Simulation summary

Q: What does r²SCAN+rVV10 give for Fr2LiCmBr6 in Fm-3m?
A: The EFG tensor eigenvalue Vzz for Fr is 0.00 ×10²¹ V/m², the EFG tensor eigenvalue Vzz for Li is 0.00 ×10²¹ V/m², the electric field gradient Vzz at Cm is 0.00 ×10²¹ V/m², the EFG tensor eigenvalue Vzz for Br is 9.18 ×10²¹ V/m², the bromine electric field gradient (EFG) asymmetry parameter is 0.00 and the absolute value of the nuclear quadrupole coupling constant of bromine is 68.5 MHz.